First-principles data

We ran PBEsol on tetragonal barium hafnium lead oxide Ba2HfPbO6 (No. 87) and found that its volume of the unit cell (20 atoms) is 297.8 Å³.

When rhombohedral molybdenum titanium zirconium nitride Mo2TiZr2N5 (No. 160) is calculated with r2SCAN, the unit cell volume (hexagonal axes, 30 atoms) is 322.6 Å³.

When orthorhombic Au4AgSn intermetallic (No. 65) is calculated with SG4, the cell volume is 214.4 Å³, the number of atoms in the cell is 12 and the volume per atom is 17.87 Å³.

When tetragonal bismuth protactinium oxide BiPaO4 (No. 123) is calculated with r2SCAN, the unit cell volume (Z = 1) is 81.96 Å³.

We ran PBEsol on monoclinic Sc2Co3CuAu3 intermetallic (No. 8) and found that its unit cell volume is 263.9 Å³, its number of atoms in the cell is 18 and its volume per atom is 14.66 Å³.

We ran HSE06 on orthorhombic CdSiAsP (No. 24) and found that its cell volume V is 360.8 Å³ and its number of formula units Z is 4.

When orthorhombic copper silver molybdenum telluride Cu3AgMo2Te8 (No. 22) is calculated with rev-vdW-DF2, the unit cell volume is 1620 Å³ and the number of formula units Z is 4.

When wurtzite GaSb (P63mc) is calculated with HSE06+D3, the cell volume is 110.5 Å³ and the number of atoms in the cell is 4.

When orthorhombic Zn4SSe3 (No. 31) is calculated with PET-MAD-S 1.6 (machine-learned potential), the cell volume is 351.2 Å³ and the number of formula units Z is 2.

When cubic BaIr2 intermetallic (No. 227) is calculated with r2SCAN, the cell volume V is 488.4 Å³, the number of atoms in the cell is 24 and the volume per atom is 20.35 Å³.

When cubic FeCoPd2 intermetallic (No. 225) is calculated with r2SCAN, the volume of the unit cell is 217.0 Å³ and the number of formula units Z is 4.

We ran PBEsol on tetragonal sodium magnesium antimonide NaMgSb (No. 129) and found that its volume of the conventional unit cell is 161.5 Å³ and its number of formula units Z is 2.

We ran MACE-MPA-0 (machine-learned potential) on orthorhombic ZrIrFe intermetallic (No. 74) and found that its unit cell volume is 191.8 Å³ and its number of formula units Z is 4.

When trigonal Ru5IrNi3 intermetallic (No. 157) is calculated with AM05, the cell volume V is 112.7 Å³, the number of formula units Z is 1 and the volume per atom is 12.52 Å³.

When tetragonal SnGe2O6 (No. 136) is calculated with r2SCAN, the unit cell volume is 183.6 Å³ and the number of formula units Z is 2.

We ran r2SCAN on Ba2Sr3Ca (Amm2) and found that its cell volume is 687.5 Å³ and its number of atoms in the cell is 12.

We ran r2SCAN+SOC on orthorhombic NbMo3 intermetallic (No. 71) and found that its cell volume V is 129.3 Å³ and its number of atoms in the cell is 8.

When tetragonal titanium tungsten chromium carbide TiWCr2C2 (No. 99) is calculated with SevenNet-0 (machine-learned potential), the unit cell volume is 65.38 Å³ and the number of atoms in the cell is 6.

When 3R-NbSe2 is calculated with rev-vdW-DF2, the conventional cell volume (hexagonal axes) is 201.6 Å³, the number of atoms in the cell is 9 and the volume per atom is 22.40 Å³.

We ran GFN1-xTB (tight binding) on TiMo2Se6 (P3m1) (remark: doubtful: it relaxed to a cell whose proportions differ from the given one's by over 8%) and found that its conventional cell volume is 178.6 Å³ and its number of formula units Z is 1.

We ran r2SCAN on W2C (Pbcn) and found that its unit cell volume is 149.9 Å³, its number of formula units Z is 4 and its volume per atom is 12.49 Å³.

We ran LDA on SnGe (P-6m2) and found that its unit cell volume is 108.8 Å³, its number of atoms in the cell is 4 and its volume per atom is 27.20 Å³.

We ran PBEsol on orthorhombic Y2ScInAlN5 (No. 44) and found that its volume of the unit cell (Z = 2) is 245.8 Å³ and its volume per atom is 12.29 Å³.

We ran PBEsol on monoclinic TiWCoCu intermetallic (No. 6) and found that its unit cell volume is 105.7 Å³, its number of formula units Z is 2 and its volume per atom is 13.21 Å³.